At the r²SCAN+U level, TlNpSn2I8 (P2/m) shows an energy above hull of 43 meV/atom and a density of 5.16 g/cm³. At the r²SCAN+rVV10 level, PtS2Cl8 (P21/c) shows an energy above hull of 0.0 meV/atom, a cohesive energy of 2.59 eV/atom, a density of 3.38 g/cm³ and a formation energy with spin-orbit coupling of -0.519 eV/atom. At the r²SCAN+U level, Fe3KF9 (Amm2) shows an energy above hull of 19 meV/atom and a density of 3.24 g/cm³. In the lab, AgDySe2 (I41md) shows a density of 7.29 g/cm³ (tetragonal, AgYbS2 type, X-ray). According to r2SCAN, AgDySe2 (I41md) (remark: 4f levels left out) has an energy above hull of 37 meV/atom and a density of 7.23 g/cm³. According to r²SCAN+U+rVV10, Fe2RhI8 (Cm) has an energy above hull of 102 meV/atom, a density of 5.11 g/cm³ and a formation energy with spin-orbit coupling of -0.252 eV/atom. According to r²SCAN+rVV10, PtBa2Se (R-3m) has an energy above hull of 98 meV/atom, a cohesive energy of 4.85 eV/atom, a density of 6.69 g/cm³ and a formation energy with spin-orbit coupling of -1.475 eV/atom. According to r2SCAN, HgLi4As2 (R-3m) has an energy above hull of 1 meV/atom, a cohesive energy of 2.42 eV/atom, a density of 4.30 g/cm³ and a formation energy with spin-orbit coupling of -0.643 eV/atom. According to r2SCAN, SrBeUN3 (P21/m) has an energy above hull of 35 meV/atom, a cohesive energy of 5.64 eV/atom, a density of 7.19 g/cm³ and a formation energy with spin-orbit coupling of -1.424 eV/atom.